First-principles data

When CoPS [Pbca] is calculated with DFT (r2SCAN), the r.m.s. amplitude of vibration of sulfur parallel to the a axis at 298 K is 0.055 Å, the b-axis RMS displacement of S at 298 K is 0.057 Å and the root-mean-square displacement of sulfur along the c axis at 298 K is 0.059 Å.